DFT results

With DFT (r2SCAN), we obtain for Ta₄SnC₂As (P6̄m2) an electric field gradient Vzz at Sn of -22.9 ×10²¹ V/m², an EFG asymmetry parameter η at the Sn site of 0.00, an electric field gradient Vzz at C of 0.10 ×10²¹ V/m², an EFG asymmetry parameter η at the C site of 0.00, an electric field gradient Vzz at As of -0.89 ×10²¹ V/m² and an EFG asymmetry parameter η at the As site of 0.00.
With r²SCAN+D3(BJ), we obtain for Sn₃S₄Se₂ (C2/m) (-1.5% strain applied along the [010] axis) a maximum distance from Se to its first-shell neighbors of 2.705 Å and a mean transverse normal strain of 0.419 %.